First-principles data

Q: What does DD-RSH-CAM give for monoclinic KSc2NbO6 [C2/m] (fixed KY2NbO6 cell)?
A: The theoretical smallest direct gap is 6.248 eV.

Q: What does HSE06 give for monoclinic Cu2CdGeTeS3 [Cm]?
A: The electronic permittivity is 7.66, the refractive index is 2.77, the birefringence is 0.125, the reflectance below the gap is 0.220 and the electronic polarisability is 28.7 Å³ per formula unit.

Q: What does r2SCAN give for orthorhombic MnNi4Ir [Cmmm]?
A: The field gradient Vzz (Mn) is 1.19 ×10²¹ V/m², the quadrupole coupling size (Mn) is 9.48 MHz and the highest NQR line (Mn) is 2.83 MHz.

Task: estimate the PET-OMat-S (machine-learned potential) result for tetragonal CdAlInS4 [I-4].
Answer: transverse speed of sound in a polycrystal 1.669 km/s and elastic Debye temperature 185.3 K

Task: estimate the HSE06 with spin–orbit coupling result for hole-type charge carriers in tetragonal BaGe2P2 [P42mc].
Answer: highest power factor over relaxation time (300 K) 4.9 ×10¹⁰ W/(m K² s) and highest power factor over relaxation time (900 K) 18 ×10¹⁰ W/(m K² s)

Task: estimate the r2SCAN result for lanarkite (monobasic lead sulfate).
Answer: energy above hull 0.0 meV/atom, cohesive energy 4.37 eV/atom, density 6.95 g/cm³ and formation energy with spin-orbit coupling -1.448 eV/atom
Measurements on it find a density of 6.92 g/cm³ (lanarkite, given as specific gravity) and a formation enthalpy of -1157.4 kJ/mol (lanarkite, 298.15 K).

Q: What does r2SCAN+rVV10 give for rhombohedral Bi2Te3(0001) covered by cubic SiGe(110)?
A: The work of separation is 0.61 J/m² and the shortest distance across is 2.59 Å.

Q: What does r2SCAN+rVV10 give for monoclinic KCuIrBr6 [C2]?
A: The hole mass (at 3° from [10−1]) is 2.7 m_e, the hole mass (along b) is 3.7 m_e and the hole mass (along [101]) is 10 m_e.